Simulation summary

[AMSET without the carriers' screening of phonons (r2SCAN's bands fitted to HSE06's, with spin-orbit coupling)] Te₈S (C2), temperature: 900, bands: hse06, carriers: electrons, doping: 19: AMSET thermopower at n = 10¹⁹ cm⁻³ and T = 900 K = -467 μV K⁻¹, AMSET power factor at 900 K and optimal electron doping = 20.5 μW/(cm K²), maximum n-type power factor along the best axis at 900 K (AMSET) = 24.9 μW/(cm K²), thermoelectric power factor (PF) anisotropy ratio, best/worst axis, with electron doping optimised for the best axis (AMSET, T = 900 K) = 1.5, ZT at optimal n-type doping (T = 900 K, assumed κ_L) = 1.12
[GGA-PBEsol] Mg₃Cd₅S₈ (magnesium cadmium sulfide) (R3m): heat of formation = -0.91 eV atom⁻¹